[PBEsol] Na2PbMgO4 (P2/m): total magnetic moment = 0.00 μB per formula unit
[r2SCAN] LaMgSi (#129): total magnetic moment = 0.80 μB per formula unit
[PBE0] Sr3Mg8Cr(PO4)8 (#2) (remark: the magnetic order is undecided): total magnetic moment = 4.00 μB per formula unit
[r2SCAN+U] RbUV2O8 (#164): total magnetic moment = 1.00 μB per formula unit
[r2SCAN] LiLaSiO4 (I-4): total magnetic moment = 0.00 μB per formula unit
[r2SCAN+rVV10] ZnSnO2 (#29): total magnetic moment = 0.00 μB per formula unit
[PBE0] MgHfF6 (#149): total magnetic moment = 0.00 μB per formula unit
[OFR2] FeIrCo4 (#47) (remark: not the ground state): total magnetic moment = 9.09 μB per formula unit
[r2SCAN+U] CuCoMnO4 (#20): total magnetic moment = 0.00 μB per formula unit
[HSE06] SrMg2P2 (#164): total magnetic moment = 0.00 μB per formula unit
[rev-vdW-DF2] SrPb(TeO3)2 (#6): total magnetic moment = 0.00 μB per formula unit
[r2SCAN+U] CuCrV4O12 (#5): total magnetic moment = 3.00 μB per formula unit
[r2SCAN] Ag2Hg2In (P-3m1): total magnetic moment = 0.00 μB per formula unit
[r2SCAN+rVV10] HfGeSe (#139): total magnetic moment = 0.00 μB per formula unit
[HSE06+D3] scheelite SrWO4 (I41/a): total magnetic moment = 0.00 μB per formula unit
[PBEsol] Nd3Ni13B2 (#191) (remark: in its own antiferromagnetic order; 4f moments left out): total magnetic moment = 0.00 μB per formula unit
[r2SCAN] γ-MgAgSb: total magnetic moment = 0.00 μB per formula unit
[r2SCAN+rVV10] LuOF (#62): total magnetic moment = 0.00 μB per formula unit
[r2SCAN] PrSi2 (#141) (remark: 4f moments left out): total magnetic moment = 0.00 μB per formula unit
[r2SCAN+rVV10] Y4TiAl5 (#123) (remark: another spin order may be lower): total magnetic moment = 0.98 μB per formula unit
[r2SCAN] Ti15NbN8 (#44): total magnetic moment = 0.00 μB per formula unit
[PBEsol+SOC] epsilon-Mn4N: total magnetic moment = 11.62 μB per formula unit
[r2SCAN+U] Ca2Fe3O7 (C2/m): total magnetic moment = 0.00 μB per formula unit
[LAK] HfWV2Si4 (Pm) (remark: another spin order may be lower): total magnetic moment = 2.05 μB per formula unit
[r2SCAN] SrMnO3 (P63/mmc) (remark: other calculations of this phase find no net moment): total magnetic moment = 3.0 μB per formula unit
[r2SCAN] double perovskite Ba2GdRuO6: total magnetic moment = 0.00 μB per formula unit
[PBE] Sm3O4I (#63) (remark: 4f moments left out): total magnetic moment = 0.00 μB per formula unit
[r2SCAN] Al3B2P5O20 (#5): total magnetic moment = 0.00 μB per formula unit
[r2SCAN] VRu3Ir (#11): total magnetic moment = 0.44 μB per formula unit
[r2SCAN+rVV10] orthorhombic TaNi3: total magnetic moment = 0.00 μB per formula unit
[r2SCAN] Cs2PdSbP (#11): total magnetic moment = 0.00 μB per formula unit
[r2SCAN+rVV10] YTiO2N (P63/mmc): total magnetic moment = 0.00 μB per formula unit